Computed values

At the r2SCAN+rVV10 level, Cl8 Pb1 Tl6 in R-3, rhombohedral shows a distance to the next valence band of 0.10 eV.
At the r2SCAN+rVV10 level, molybdenum dioxide (100) (P21/c)/germanium dioxide (10-10) (P3121) shows a shortest distance across of 1.76 Å.
According to hybrid DFT (HSE06), FeSbSe in P21/c has a calculated least direct gap of 1.45 eV.
According to r2SCAN+rVV10, Be2 S3 Zn1 in Fdd2, orthorhombic has a free path beyond which half of the heat is carried at 300 K by the Boltzmann equation in r2SCAN of 347.9 nm, a mean lattice thermal conductivity with one isotope of each element at 300 K by the Boltzmann equation in r2SCAN of 21.29 W/(m K) and a share of the heat-carrying phonons' scattering that is by four-phonon collisions at 300 K by the Boltzmann equation in r2SCAN of 5.0 %.
At the HSE06 + spin-orbit coupling level, electron transport in Al1 Ga3 P4 in P-43m, cubic shows a highest power factor over relaxation time (300 K) of 13 ×10¹⁰ W/(m K² s), a highest power factor over relaxation time (600 K) of 43 ×10¹⁰ W/(m K² s) and a highest power factor over relaxation time (900 K) of 91 ×10¹⁰ W/(m K² s).
At the hybrid DFT (HSE06) level, F6 Fe1 Pu1 in P-1, triclinic shows a calculated gap of one spin of 7.89 eV.
At the DFT (r2SCAN) level, the (116) surface of MnFe2PtB2 in I41md shows a surface energy of 2.07 J/m².
At the DFT (r2SCAN) level, recoil-free γ-ray resonance absorption by ruthenium-99 in B8 Ca2 Ru7 in P42/m, tetragonal shows a mean isomer shift against Ru metal of -0.23 mm/s.
According to hybrid DFT (HSE06), the (010) surface of LiCNS in Pnma (7.3 Å film) has a surface energy of 0.04 J/m².
At the DFT (r2SCAN) level, Mg2MnAl3 in Cmcm shows a states at the Fermi level of 0.30 per eV per atom.
According to DFT (r2SCAN), Mo1 O8 Ti1 Y2 in I-4, tetragonal has a powder d of 5.34 pm/V, a largest d with pump and harmonic polarised alike of 7.30 pm/V and a Miller ratio of 0.113 pm/V.
According to DFT (r2SCAN), aluminum hydride (AlH3) in Pnnm, orthorhombic has an energy above hull of 15 meV/atom, a cohesive energy of 2.70 eV/atom and a density of 1.31 g/cm³. Experimentally, AlH3 (R-3c) has a cohesive energy of 2.67 eV per atom. Experimentally, AlH3 (α, R-3c) has a density of 1.477 g/cm³.